Simulation summary

rhombohedral VGaF6 in R-3, no. 148 (at 600 K) was studied in r²SCAN+U, where its phonon frequency below which 50% of the heat is carried for a grain size of 100 nm equals 91 1/cm and its phonon frequency below which 90% of the heat is carried for a grain size of 100 nm equals 353 1/cm.
Within r²SCAN+U, Ba4Mn3ScO12 in R-3m (at 300 K) is found to have a phonon frequency below which 50% of the heat is carried for a grain size of 100 nm of 64 1/cm and a phonon frequency below which 90% of the heat is carried for a grain size of 100 nm of 242 1/cm.